Ta2Ni(110) (I4/mcm) on SrCaSn(001) (Pnma) | r2SCAN+rVV10 (remark: this method failed a lab check: work of separation) | W_sep: 2.33 J/m²
MgMo3N4 (space group #186) | PBEsol | formation enthalpy: -0.60 eV per atom